DFT results

formula; space group; system; theory; remark; result
Ni3Se2(10-11) (R32)/Al2O3(100) (C2/m); -; -; r2SCAN+rVV10 with HSE06 band edges; this method failed a lab check: a barrier's change between two metals on one substrate; "ΦBn 3.33 eV; ΦBp 3.31 eV"
monoclinic Cu2TiSe3; C2/m, No. 12; Cu self-interstitial (Cu(i)), growth conditions most conducive to defect formation; r2SCAN with HSE06 band edges; -; "E_form at the VBM (q = +1) -0.08 eV; E_form at the VBM (q = 0) 0.66 eV"
trigonal AcMnAsO6; P312, No. 149; -; r2SCAN+U; -; "effective mass of conduction electrons within the a–b plane 14 m_e; electron effective mass along c 7.6 m_e"
tetragonal Zr2TaIn; P4/mmm, No. 123; -; r2SCAN; -; "dip position in the reflection spectrum 550 nm; reflectance at the dip 47 %"